DFT-r2SCAN run on Lu2CdS4 (space group Fd-3m) finished: phonon entropy at 50 K = 30.8 J/(mol K), phonon entropy at 100 K = 83.3 J/(mol K), phonon entropy at 200 K = 171.5 J/(mol K), phonon entropy at 298 K = 233.8 J/(mol K), phonon entropy at 600 K = 350.7 J/(mol K), phonon entropy at 1000 K = 438.9 J/(mol K)
DFT-r2SCAN run on monoclinic nickel diphosphide (NiP2) (space group C2/c) finished: phonon entropy at 50 K = 3.0 J/(mol K), phonon entropy at 100 K = 13.2 J/(mol K), phonon entropy at 200 K = 39.3 J/(mol K), phonon entropy at 298 K = 61.8 J/(mol K), phonon entropy at 600 K = 108.9 J/(mol K), phonon entropy at 1000 K = 146.1 J/(mol K); vs experiment: standard entropy = 73.3 J/(mol K) (298 K)
DFT-r2SCAN run on Zr2CuGe4 (space group Cmcm) finished: phonon entropy at 50 K = 15.4 J/(mol K), phonon entropy at 100 K = 67.2 J/(mol K), phonon entropy at 200 K = 161.0 J/(mol K), phonon entropy at 298 K = 224.7 J/(mol K), phonon entropy at 600 K = 343.0 J/(mol K), phonon entropy at 1000 K = 431.2 J/(mol K)
DFT-r2SCAN run on AuAsO4 (space group C2/c) finished: phonon entropy at 50 K = 14.4 J/(mol K), phonon entropy at 100 K = 39.0 J/(mol K), phonon entropy at 200 K = 85.2 J/(mol K), phonon entropy at 298 K = 123.6 J/(mol K), phonon entropy at 600 K = 209.4 J/(mol K), phonon entropy at 1000 K = 280.8 J/(mol K)
r2SCAN+rVV10 run on ScInS3 (space group Cmc21) finished: phonon entropy at 50 K = 17.5 J/(mol K), phonon entropy at 100 K = 49.0 J/(mol K), phonon entropy at 200 K = 107.5 J/(mol K), phonon entropy at 298 K = 150.5 J/(mol K), phonon entropy at 600 K = 233.0 J/(mol K), phonon entropy at 1000 K = 296.0 J/(mol K)
r2SCAN+rVV10 run on BaCa2Te3 (space group P-3m1) finished: phonon entropy at 50 K = 42.0 J/(mol K), phonon entropy at 100 K = 110.4 J/(mol K), phonon entropy at 200 K = 202.2 J/(mol K), phonon entropy at 298 K = 259.8 J/(mol K), phonon entropy at 600 K = 363.0 J/(mol K), phonon entropy at 1000 K = 439.2 J/(mol K)
r2SCAN+rVV10 run on C10H12CdN4O4 (space group P-1) finished: phonon entropy at 50 K = 43 J/(mol K), phonon entropy at 100 K = 124 J/(mol K), phonon entropy at 200 K = 254 J/(mol K), phonon entropy at 298 K = 363 J/(mol K), phonon entropy at 600 K = 639 J/(mol K), phonon entropy at 1000 K = 924 J/(mol K)
r2SCAN+rVV10 run on ordered Ba3Sb0.5P1.5 (space group P21/m) finished: phonon entropy at 50 K = 44.0 J/(mol K), phonon entropy at 100 K = 102.0 J/(mol K), phonon entropy at 200 K = 178.0 J/(mol K), phonon entropy at 298 K = 225.5 J/(mol K), phonon entropy at 600 K = 311.5 J/(mol K), phonon entropy at 1000 K = 375.0 J/(mol K)
DFT-r2SCAN run on La2MnZnAs2O2 (space group P-4m2) finished: phonon entropy at 50 K = 24.8 J/(mol K), phonon entropy at 100 K = 82.4 J/(mol K), phonon entropy at 200 K = 180.0 J/(mol K), phonon entropy at 298 K = 249.6 J/(mol K), phonon entropy at 600 K = 381.6 J/(mol K), phonon entropy at 1000 K = 482.4 J/(mol K)
r2SCAN+rVV10 run on GeSiTe3 (space group P-31m) finished: phonon entropy at 50 K = 37.0 J/(mol K), phonon entropy at 100 K = 89.5 J/(mol K), phonon entropy at 200 K = 159.5 J/(mol K), phonon entropy at 298 K = 205.5 J/(mol K), phonon entropy at 600 K = 290.0 J/(mol K), phonon entropy at 1000 K = 353.0 J/(mol K)
r2SCAN+U run on FeB4O7 (space group P21/m) finished: phonon entropy at 50 K = 2 J/(mol K), phonon entropy at 100 K = 16 J/(mol K), phonon entropy at 200 K = 59 J/(mol K), phonon entropy at 298 K = 108 J/(mol K), phonon entropy at 600 K = 246 J/(mol K), phonon entropy at 1000 K = 379 J/(mol K)
r2SCAN+rVV10 run on C20H20CoN2O8 (space group P-1) finished: phonon entropy at 50 K = 51 J/(mol K), phonon entropy at 100 K = 143 J/(mol K), phonon entropy at 200 K = 321 J/(mol K), phonon entropy at 298 K = 484 J/(mol K), phonon entropy at 600 K = 933 J/(mol K), phonon entropy at 1000 K = 1392 J/(mol K)
r2SCAN+rVV10 run on In2ZrS3 (space group P21/m) finished: phonon entropy at 50 K = 45.0 J/(mol K), phonon entropy at 100 K = 98.4 J/(mol K), phonon entropy at 200 K = 178.8 J/(mol K), phonon entropy at 298 K = 233.4 J/(mol K), phonon entropy at 600 K = 334.8 J/(mol K), phonon entropy at 1000 K = 410.4 J/(mol K)
DFT-r2SCAN run on Sm4O4Se3 (space group Amm2) finished: phonon entropy at 50 K = 35 J/(mol K), phonon entropy at 100 K = 108 J/(mol K), phonon entropy at 200 K = 231 J/(mol K), phonon entropy at 298 K = 321 J/(mol K), phonon entropy at 600 K = 499 J/(mol K), phonon entropy at 1000 K = 636 J/(mol K)
DFT-r2SCAN run on Fe7Co (space group P4/mmm) finished: phonon entropy at 50 K = 7.2 J/(mol K), phonon entropy at 100 K = 44.0 J/(mol K), phonon entropy at 200 K = 133.6 J/(mol K), phonon entropy at 298 K = 201.6 J/(mol K), phonon entropy at 600 K = 333.6 J/(mol K), phonon entropy at 1000 K = 434.4 J/(mol K)
DFT-r2SCAN run on KLi6IrO6 (space group R-3m) finished: phonon entropy at 50 K = 11 J/(mol K), phonon entropy at 100 K = 42 J/(mol K), phonon entropy at 200 K = 130 J/(mol K), phonon entropy at 298 K = 217 J/(mol K), phonon entropy at 600 K = 421 J/(mol K), phonon entropy at 1000 K = 589 J/(mol K)